{"compound": "ordered RbGdTe1.5S0.5", "space_group": "P3m1, No. 156", "method": "r2SCAN+rVV10", "E_form [eV/atom]": -1.73}